DFT results

r2SCAN+rVV10 run on CaZrO3(001)/Nb(110) interface (remark: an idealized interface; this method failed its lab check) finished: inverse interface capacitance with frozen ions = -3.5 m²/F, added equivalent oxide thickness with frozen ions = -1.2 Å
r2SCAN+rVV10 run on LaOBr(001)/Pt(100) interface (remark: an idealized interface; this method failed its lab check) finished: inverse interface capacitance with frozen ions = -1.5 m²/F, added equivalent oxide thickness with frozen ions = -0.5 Å
r2SCAN+rVV10 run on Pca21 ZrO2(210) on P4/mmm TiAl(101) (remark: an idealized interface; this method failed its lab check) finished: inverse interface capacitance with frozen ions = -1.6 m²/F, added equivalent oxide thickness with frozen ions = -0.5 Å